DFT results

r²SCAN predicts that TlNiO3 in Pnma has an energy of formation of -0.89 eV per atom. r²SCAN gives Rh6TiSc in P4/mmm an energy of formation of -0.66 eV per atom. r²SCAN predicts that Rh5Si3 in Pbam has an energy of formation of -0.78 eV per atom. r²SCAN predicts that In3V2Ti4N3 in C2/c has an energy of formation of -1.05 eV per atom. r²SCAN gives ordered GeSb0.5As1.5 in Pbam an energy of formation of -0.06 eV per atom. r²SCAN+U gives Mn3GdRa4O12 in R-3m an energy of formation of -2.63 eV per atom. r²SCAN gives AlZr2Si in Amm2 an energy of formation of -0.79 eV per atom. TM predicts that MoSbF6 in R-3 has an energy of formation of -2.29 eV per atom. r²SCAN+U+rVV10 predicts that TiAl2Cl8 in C2/c has an energy of formation of -1.78 eV per atom. HSE predicts that CdP2 in I4122 (remark: doubtful: it includes the strain energy of another functional's geometry) has an energy of formation of -0.16 eV per atom. In experiments on Ca2SiO4 (β (larnite), P21/c), the formation enthalpy is -2255 kJ/mol, or -3.339 eV/atom (298.15 K). r²SCAN gives Ca2SiO4 in C2/c an energy of formation of -3.27 eV per atom. r²SCAN gives Ga4NbTiV4 in P4/m an energy of formation of -0.26 eV per atom.